First-principles data

r²SCAN gives Tb₃Cu₃Sb₄ in I4̄3d a vibrational entropy at 50 K of 51 J/(mol K), a vibrational entropy at 100 K of 154 J/(mol K), a vibrational entropy at 200 K of 303 J/(mol K), a vibrational entropy at 298 K of 398 J/(mol K), a vibrational entropy at 600 K of 569 J/(mol K) and a vibrational entropy at 1000 K of 696 J/(mol K).